DFT results

Calculations on neutral V_Y (next to 3 Se and 3 Te) in Y8SbTe4Se3 (space group R-3m, #166) (32-atom simulation cell, with respect to the elemental phases) with DFT-PBEsol yield a formation energy of 1.29 eV. With DFT-r2SCAN, we obtain for MnNiAl2 (space group I4/mmm, #139) a density of 5.46 g/cm³, an energy above competing phases of 82 meV/atom, a cohesive energy of 4.18 eV/atom and a states at Fermi level of 0.56 per eV per atom. With DFT-r2SCAN, we obtain for Ca2UN3 (space group Immm, #71) an energy above hull of 25 meV/atom, a cohesive energy of 5.56 eV/atom, a density of 6.72 g/cm³ and a formation energy with spin-orbit coupling of -1.582 eV/atom. With DFT-HSE06, we obtain for GaAlAsSb (space group R3m, #160) (+4.5% shear deformation between [11-20] and [0001]) a theoretical smallest direct gap of 0.445 eV. Calculations on MgZnPtO4 (space group Imma) (at 300 K) with DFT-r2SCAN yield a lattice thermal conductivity of 35 W/(m K), an isotopically pure lattice thermal conductivity of 36 W/(m K), a lattice thermal conductivity in 100 nm grains of 13 W/(m K), a lattice thermal diffusivity of 12 mm²/s, an isochoric heat capacity of 2.78 MJ/(m³ K) and a heat capacity weighted anharmonic linewidth percent of frequency of 0.83. Calculations on BaLa2CuS5 (space group I4/mcm) with PET-OMat-S (machine-learned potential) yield a lowest optical phonon at the zone centre (negative if imaginary) of 55.80 cm⁻¹. Calculations on YAgZn10 (space group Pmmm, #47) with DFT-r2SCAN yield an interband ε2 (3 eV) of 17 and an interband ε2 (5 eV) of 4.9. Calculations on MgMn(CO3)2 (space group R-3, #148) with r2SCAN+U yield a magnetic moment of 0.00 μB/atom. Calculations on Si4GeSn3 (space group Pmm2) (at 2 GPa) with DFT-PBEsol yield a lowest optical phonon at the zone centre (negative if imaginary) of 51.76 cm⁻¹. With HSEsol, we obtain for TaAu (space group Cmmm, #65) a density of states within about 0.4 eV of the Fermi level of 0.531 states/eV per atom. With DFT-r2SCAN, we obtain for Ba2Pt2Sn (space group C2/c, #15) a reflectance (450 nm) of 40 %, a reflectance (550 nm) of 52 %, a reflectance (633 nm) of 52 % and a reflectance (650 nm) of 52 %. Calculations on Hf3FeCo2Pt6 (space group C2/m, #12) with DFT-HSE06 yield a density of states within about 0.4 eV of the Fermi level of 0.323 states/eV per atom, a spin polarisation near the Fermi level of 2.03 % and a largest spin moment on one atom of 3.174 μB. Calculations on the Na0.5K0.5NbO3/BiGa0.5Al0.5O3 heterojunction, (001) orientation, at the in-plane lattice constant of BiGa0.5Al0.5O3 with a dielectric-dependent hybrid with spin–orbit coupling (remark: this method failed a lab check: barrier for electrons) yield an electron barrier from the first layer into the second of 0.660 eV. Calculations on HfTi3Zn2 (space group P4mm, #99) with DFT-r2SCAN yield a field gradient Vzz (Hf) of 2.43 ×10²¹ V/m², a field gradient's asymmetry (Hf) of 0.00, a quadrupole coupling size (Hf) of 198 MHz and a highest NQR line (Hf) of 42.4 MHz. Calculations on neutral V_Sn in Ni9InSn2 (space group P4/mmm, #123) (48 atoms/cell) with DFT-r2SCAN yield a density of states within about 0.4 eV of the Fermi level of 0.739 states/eV per atom, a spin polarisation near the Fermi level of -42.28 %, a net spin moment of the cell of 8.771 μB and a largest spin moment on one atom of 0.512 μB. Calculations on Hg3PdGa2Al3 (space group P-62m, #189) with DFT-HSE06 yield a theoretical band gap of 0.00 eV. With r2SCAN, against HSE06's band edges, we obtain for Mn on Ta's site in Ca2AgTaO6 (space group P21/m) a defect's donor level, below the conduction-band bottom of 0.95 eV, a defect's acceptor level, above the valence-band top of 1.25 eV and a defect's deepest level, from the nearer band edge of 0.73 eV. Calculations on Cmcm Ta3N5(001) on F-43m AlSb(110) with r2SCAN+rVV10 with HSE06 band edges yield a valence offset (film less substrate) of -2.02 eV and a conduction offset (film less substrate) of -1.33 eV. Calculations on cooperite (PtS) with DFT-r2SCAN yield a mean linear thermal expansion (1300 K) of 5.1 ppm/K. Calculations on Gd5Ru2O12 (space group C2/m, #12) with DFT-r2SCAN yield an elastic constant (C44) of 57.2 GPa, an elastic constant (C55) of 70.6 GPa, an elastic constant (C66) of 61.1 GPa, an elastic constant (C15) of 8.8 GPa, an elastic constant (C25) of -2.3 GPa and an elastic constant (C35) of -2.9 GPa. Calculations on V_Al in YAl7N8 (space group Cm, #8) (Wyckoff site 4b, x = 0.35, y = 0.25, z = 0.18) with r2SCAN with HSE06 band edges (remark: further charges may be stable) yield an emission width at 300 K (hole capture at charge -2) of 0.62 eV. Calculations on CaZn7Al5 (space group Imm2, #44) with DFT-r2SCAN yield a nearest neighbours (Zn–Zn) of 2.57 Å, a nearest neighbours (Zn–Al) of 2.59 Å, a nearest neighbours (Al–Al) of 2.66 Å and a nearest neighbours (Ca–Zn) of 3.05 Å. Calculations on Cu3NpCl8 (space group P-1, #2) with DFT-HSE06 yield a theoretical least direct gap of 0.14 eV. Calculations on negative charge carriers (e⁻) in NaBaBi (space group P-62m, #189) with HSE06 with spin–orbit coupling yield a Seebeck coefficient at 900 K (doping 1e+18 per cm³) of -276 μV/K, a Seebeck coefficient at 900 K (doping 1e+19 per cm³) of -189 μV/K and a Seebeck coefficient at 900 K (doping 1e+20 per cm³) of -123 μV/K.